Q: What does Meep, on r²SCAN with the gap of HSE06 give for TaNbVIr3Ge3 in Imm2, no. 44?
A: The polarization extinction ratio (PER) of the wire grid at 365 nm is 53.4 dB and the wire-grid polarizer transmittance at 365 nm is 59 %.

Task: estimate the Meep, on r²SCAN result for HfZr3C4 in R-3m, no. 166.
Answer: polarization extinction ratio (PER) of the wire grid at 365 nm 23.5 dB and wire-grid polarizer transmittance at 365 nm 66 %